DFT results

A Cd-on-Hg antisite in cubic ordered Hg₀.₂₅Cd₀.₇₅Te [No. 215] (in the growth that favours it most) was studied in r²SCAN+rVV10 with HSE06 band edges, where its defect formation energy at the valence band maximum (q = 0) equals -0.01 eV. Within r²SCAN with HSE06 band edges, a native O interstitial in monoclinic Ca₂Zr₃O₈ [No. 12] (in the growth that favours it most) is found to have a defect formation energy at the valence band maximum (q = +2) of -0.14 eV, a defect formation energy at the valence band maximum (q = +1) of 0.91 eV, a defect formation energy at the valence band maximum (q = 0) of 2.04 eV, a defect formation energy at the valence band maximum (q = -1) of 4.85 eV and a defect formation energy at the valence band maximum (q = -2) of 7.94 eV. Er on Pr's site in Pr4Ga2O9 [P21/c] (site 4e at 0.47 0.59 0.19, in the growth that favours it most) was studied in r²SCAN with HSE06 band edges, where its defect formation energy at the valence band maximum (q = +2) equals 0.41 eV, its defect formation energy at the valence band maximum (q = +1) equals -0.55 eV and its defect formation energy at the valence band maximum (q = 0) equals 0.36 eV. Within r²SCAN+rVV10 with HSE06 band edges, a Zr-on-Sc substitution in monoclinic Sc₂GeTe₄ [No. 12] (in the growth that favours it most) is found to have a defect formation energy at the valence band maximum (q = +1) of 0.18 eV, a defect formation energy at the valence band maximum (q = 0) of 0.94 eV, a defect formation energy at the valence band maximum (q = -1) of 1.85 eV, a defect formation energy at the valence band maximum (q = -2) of 2.78 eV and a defect formation energy at the valence band maximum (q = -3) of 4.06 eV.